Simulation summary

crystal & space group & system & functional & remark & result \\
\hline
CoAlF6 & R-3 & (10-10) surface, 4.3 Å film & r2SCAN+rVV10 & doubtful: the cells may differ in a second way, such as a distortion that only some of them made, so their differences needn't come from the stated change & conduction band minimum below the vacuum level 8.54 eV \\
orthorhombic SrCo$_{2}$Ga$_{5}$ & Immm & - & DFT-r2SCAN & - & net magnetization 0.00 μB per atom \\
tetragonal VCo$_{6}$Ge & P4/mmm & -1.5% biaxial strain in the (001) plane, other dimensions held & TASK & doubtful & calculated E$_{g}$ 0.00 eV \\
BaCu2GeS4 & P3121 & Nd on Cu's site & r2SCAN with HSE06 band edges & further charges may be stable; 4f levels left out & (0/2+) charge transition level above the VBM 1.26 eV; (0/2+) charge transition level below the CBM 1.12 eV; (2−/0) charge transition level above the VBM 2.02 eV; (2−/0) charge transition level below the CBM 0.36 eV \\
C14 Laves phase ScTc2 & P63/mmc & neutral Tc vacancy (6-fold site), 36-atom cell & DFT (LDA) & - & density of electronic states g(E) within roughly 0.4 eV on either side of the Fermi level 0.979 states/eV per atom \\
amorphous Fe79B15C6 & - & - & DFT-r2SCAN & a learned potential made the glass & ρ 7.357 g/cc; CN_avg 12.04; mean bond length ⟨d⟩ 2.464 Å; formation energy 0.075 eV per atom \\
cubic ZrIrCoAl & F-43m & -1.2% biaxial strain in the (001) plane & DFT-r2SCAN & - & density of electronic states g(E) within roughly 0.2 eV on either side of the Fermi level 0.260 states/eV per atom; avg. Fermi velocity v$_{F}$ 4.789 10⁵ m/s; electron spin polarization in an energy window around E$_{F}$ 99.91 %; max. atomic spin moment m$_{s}$ 1.304 μB; E$_{strained}$ − E$_{unstrained}$ 3.792 meV per atom; avg. in-plane stress (+ = tension) -3.298 GPa \\
PbNi(SeO3)2 & Cmc21 & - & r2SCAN+U and HSE06 & - & peak electromechanical coupling k² of the shear thickness mode 37.9 %; maximum e$_{31}$,f of a clamped film 1.89 C/m²; highest figure of merit for piezoelectric energy harvesting 17.5 GPa \\
monoclinic Pd$_{8}$Sn$_{3}$Pb & Pm & -3% uniaxial strain along [100] & DFT-r2SCAN & - & density of electronic states g(E) within roughly 0.4 eV on either side of the Fermi level 0.354 states/eV per atom \\
tetragonal SrCuAl$_{2}$Si & I4mm & - & DFT-r2SCAN & - & G-modulus 58.8 GPa; Young's modulus 141 GPa; ν 0.20; mass density 4.07 g/cc; bulk modulus 77.6 GPa; universal anisotropy 0.20 \\
NaNpN2 & C2/m & - & DFT-r2SCAN & - & VB1–VB2 splitting in the spin channel of the VBM 0.00 eV \\
HgSO4 & Pmn21 & - & DFT-r2SCAN & - & elastic stiffness constant C$_{11}$ 164 GPa; elastic stiffness constant C$_{12}$ 60.8 GPa; elastic stiffness constant C$_{13}$ 69.1 GPa; elastic stiffness constant C$_{22}$ 86.4 GPa; elastic stiffness constant C$_{23}$ 41.8 GPa; elastic stiffness constant C$_{33}$ 93.9 GPa \\